Computed values

r2SCAN meta-GGA gives PdPt5V2 (space group Pbam) a net spin moment of 0.34 μB per atom.

r2SCAN+rVV10 predicts that Cs2ReIBr5 (space group I4mm) has a net spin moment of 0.00 μB per atom.

r2SCAN meta-GGA predicts that Ac2MgMnS6 (space group P2_1/c) has a net spin moment of 0.30 μB per atom.

r2SCAN meta-GGA predicts that EuP2Ru2 (space group I4/mmm) has a net spin moment of 1.37 μB per atom.

r2SCANh gives Mg4TeSe3 (space group R-3m) a net spin moment of 0.00 μB per atom.

r2SCAN meta-GGA gives FeMo2Pt (space group P4/mmm) a net spin moment of 0.00 μB per atom.

r2SCAN+U+rVV10 gives BrI7Mn3 (space group P3m1) a net spin moment of 1.18 μB per atom.

r2SCAN+rVV10 predicts that Cl5HgNp (space group P-1) has a net spin moment of 0.43 μB per atom.